TaPd₂P₂ [P3̄m1, no. 164] / PBEsol+DMFT / γ_el 5.050 mJ/(mol K²)
YRhC₂ [Amm2, no. 38], +1% uniaxial strain along [010] / PBEsol+DMFT / γ_el 1.868 mJ/(mol K²)